Simulation summary

TaRu7 [P-6m2]
functional: r2SCAN+D3(BJ)
conventional cell volume (Z = 1): 111.1 Å³
volume per atom: 13.89 Å³

rhombohedral Cd1 Ga1 Sb1 Se1 [R3m, no. 160]
functional: r2SCAN meta-GGA
unit-cell volume (hexagonal axes): 346.1 Å³
number of formula units Z: 3

triclinic B1 Mn1 O5 Y1 [P-1, no. 2]
functional: r2SCAN+U
unit-cell volume (Z = 2): 155.5 Å³
volume per atom: 9.720 Å³

orthorhombic Pd1 Ti5 [Cmmm, no. 65]
functional: r2SCAN meta-GGA
cell volume: 197.5 Å³
number of formula units Z: 2
volume per atom: 16.46 Å³

hexagonal Mg1 Se1 Sn1 Te1 [P-6m2, no. 187]
functional: rev-vdW-DF2
unit cell volume: 285.5 Å³
number of atoms in the cell: 8

hexagonal Cu6 Se2 Te1 Y6 [P-62m, no. 189]
functional: PET-OMAD-S (machine-learned potential)
volume of the conventional unit cell (15 atoms): 320.4 Å³
volume per atom: 21.36 Å³

tetragonal F4 Mg1 Rb1 Tl1 [I4mm, no. 107]
functional: DFT (PBEsol)
volume of the unit cell (Z = 2): 226.8 Å³

LaRhSi3 [I4mm]
functional: r2SCAN meta-GGA
unit-cell volume: 180.0 Å³
number of formula units Z: 2
volume per atom: 18.00 Å³

CsKNa2Se2 [P4mm]
functional: r2SCAN meta-GGA
unit cell volume (6 atoms): 189.4 Å³

rhombohedral Rh1 Ru3 Te8 [R-3, no. 148]
functional: r2SCAN meta-GGA
volume of the conventional unit cell (hexagonal axes): 804.6 Å³
number of formula units Z: 3

monoclinic Co5 Ni5 Pt2 [C2/m, no. 12]
functional: r2SCAN meta-GGA
unit cell volume: 277.2 Å³
number of formula units Z: 2

rhombohedral Ge1 Hf1 O6 Pb2 [R3m, no. 160]
functional: r2SCAN meta-GGA
volume of the conventional unit cell (hexagonal axes): 378.6 Å³
number of atoms in the cell: 30
volume per atom: 12.62 Å³

orthorhombic Al1 Cu1 [Pnma, no. 62]
functional: HSE06 hybrid DFT
volume of the conventional unit cell: 112.7 Å³
number of formula units Z: 4
volume per atom: 14.09 Å³

cubic BaPbO3 [Pm-3m]
functional: MACE-MPA-0 (machine-learned potential)
unit-cell volume: 82.39 Å³
number of formula units Z: 1
volume per atom: 16.48 Å³

triclinic C<sub>13</sub>H<sub>10</sub>Ag<sub>3</sub>As<sub>2</sub>NO<sub>5</sub> [P-1, no. 2]
functional: r2SCAN+rVV10
conventional cell volume: 786.1 Å³
number of atoms in the cell: 68

hexagonal Si1 Sn1 [P6<sub>3</sub>mc, no. 186]
functional: DFT-LDA
cell volume V: 103.4 Å³
number of formula units Z: 2

Au2Al2SeTe3 [C2]
functional: DFT (PBEsol)
unit-cell volume: 448.1 Å³
number of formula units Z: 2

Ta2MoSe2Te4 [P3m1]
functional: rev-vdW-DF2
cell volume V: 228.6 Å³
number of atoms in the cell: 9
volume per atom: 25.40 Å³

monoclinic Mg1 O2 Zn1 [C2/m, no. 12]
functional: SevenNet-0 (machine-learned potential)
unit-cell volume: 158.4 Å³
number of atoms in the cell: 16

monoclinic B1 K2 Se3 Tl1 [P2<sub>1</sub>/m, no. 11]
functional: r2SCAN+rVV10
unit cell volume (14 atoms): 403.1 Å³

MgCuAl [Imma]
functional: GAM
cell volume V (12 atoms): 190.1 Å³
volume per atom: 15.84 Å³

Al2O3 [P21/c]
functional: r2SCAN meta-GGA
unit-cell volume (20 atoms): 190.7 Å³

Li2NbVS4 [P-6m2]
functional: SevenNet-l3i5 (machine-learned potential)
volume of the conventional unit cell: 122.5 Å³
number of formula units Z: 1

cerussite (PbCO<sub>3</sub>) [Pnma, no. 62]
functional: HSEsol
cell volume V: 263.6 Å³
number of atoms in the cell: 20

orthorhombic Cd2 Ge1 Se4 [Ama2, no. 40]
functional: PET-OMAD-S (machine-learned potential)
cell volume: 750.2 Å³
number of formula units Z: 4
volume per atom: 26.79 Å³

TaW2Mo [Pm]
functional: optB86b-vdW
unit-cell volume: 64.76 Å³
number of atoms in the cell: 4
volume per atom: 16.19 Å³

orthorhombic La2 Sc1 [Immm, no. 71]
functional: MS0
unit cell volume (Z = 2): 191.6 Å³
volume per atom: 31.93 Å³

Li3Pr3W2O12 [Ia-3d]
functional: r2SCAN meta-GGA
volume of the conventional unit cell: 1982 Å³
number of atoms in the cell: 160
volume per atom: 12.39 Å³

triclinic Ba1 Cs1 Hf6 N9 [P1, no. 1]
functional: r2SCAN meta-GGA
unit-cell volume (Z = 1): 259.9 Å³

CsCl-type MnNi
functional: r2SCAN meta-GGA
unit cell volume (2 atoms): 24.90 Å³

Sr2AsCl [R-3m]
functional: r2SCAN meta-GGA
cell volume V (hexagonal axes, Z = 3): 375.7 Å³

B2 CoAl [Pm-3m, no. 221]
functional: DFT (PBE)
cell volume (Z = 1): 23.32 Å³